Calculated properties

Formula & Symmetry & Method & Volume [Å³ per atom] \\
\hline
cubic perovskite AgMgF3 & - & r²SCAN & 12 \\
Ni2PSe & P-6m2 & GGA-PBE & 14 \\
LiHCO2·H2O & Amm2 & vdW-DF3-opt2 & 10 \\
Li2Ag2SiTe4 & I-42m & r²SCAN & 27 \\